{"formula": "AsAu7Ba2", "sg": "P-4m2", "xc": "r²SCAN", "states at Fermi level with spin-orbit coupling [per eV per atom]": 0.28}
{"formula": "Rh2PtZn3", "sg": "P-3m1", "xc": "r²SCAN", "states at Fermi level with spin-orbit coupling [per eV per atom]": 0.35, "cohesive energy with spin-orbit coupling [eV/atom]": 3.87}
{"formula": "Mg6Au5In", "sg": "Immm", "xc": "r²SCAN", "states at Fermi level with spin-orbit coupling [per eV per atom]": 0.30}
{"formula": "Ir6MnRh", "sg": "P4/mmm", "xc": "r²SCAN", "states at Fermi level with spin-orbit coupling [per eV per atom]": 0.93, "cohesive energy with spin-orbit coupling [eV/atom]": 5.98}
{"formula": "FePt6Rh2", "sg": "P42/mnm", "xc": "r²SCAN", "states at Fermi level with spin-orbit coupling [per eV per atom]": 0.85, "cohesive energy with spin-orbit coupling [eV/atom]": 5.26}
{"formula": "skutterudite As12Os4Pr", "xc": "r²SCAN", "states at Fermi level with spin-orbit coupling [per eV per atom]": 0.59}
{"formula": "Al4AuLa2Pt3", "sg": "P-4m2", "xc": "r²SCAN", "states at Fermi level with spin-orbit coupling [per eV per atom]": 0.63}
{"formula": "CuIr3La6", "sg": "P21/m", "xc": "r²SCAN", "states at Fermi level with spin-orbit coupling [per eV per atom]": 0.63, "cohesive energy with spin-orbit coupling [eV/atom]": 5.19}
{"formula": "Ge3Ho2Pt9", "sg": "C2/c", "xc": "r²SCAN", "states at Fermi level with spin-orbit coupling [per eV per atom]": 0.34}
{"formula": "CrFeIr2", "sg": "Pmmm", "xc": "r²SCAN", "states at Fermi level with spin-orbit coupling [per eV per atom]": 0.47, "cohesive energy with spin-orbit coupling [eV/atom]": 5.45}
{"formula": "TaSeS", "sg": "R3m", "xc": "r²SCAN+rVV10", "states at Fermi level with spin-orbit coupling [per eV per atom]": 0.59}
{"formula": "Bi4In3Mg2", "sg": "C2/m", "xc": "r²SCAN+rVV10", "states at Fermi level with spin-orbit coupling [per eV per atom]": 0.31}
{"formula": "TaMn3", "sg": "P3m1", "xc": "r²SCAN", "states at Fermi level with spin-orbit coupling [per eV per atom]": 0.63, "cohesive energy with spin-orbit coupling [eV/atom]": 4.35}
{"formula": "Au6ZnIn", "sg": "P4/mmm", "xc": "r²SCAN", "states at Fermi level with spin-orbit coupling [per eV per atom]": 0.34}
{"formula": "Al3PtY2", "sg": "P63/mmc", "xc": "r²SCAN", "states at Fermi level with spin-orbit coupling [per eV per atom]": 0.76, "cohesive energy with spin-orbit coupling [eV/atom]": 4.88}
{"formula": "AuBaP", "sg": "P63/mmc", "xc": "r²SCAN+rVV10", "states at Fermi level with spin-orbit coupling [per eV per atom]": 0.08}